Within HSEsol, CsCl-type PdAl ([110]–[001] shear strain: +3.38%) is found to have a minimum optical phonon frequency ω_min at the Γ point (imaginary modes negative) of 216.7 cm⁻¹. Within r2SCAN, Ti₆O (P-31m) (+3.6% [0001] uniaxial strain, lateral dimensions fixed) is found to have a minimum optical phonon frequency ω_min at the Γ point (imaginary modes negative) of 145.1 cm⁻¹.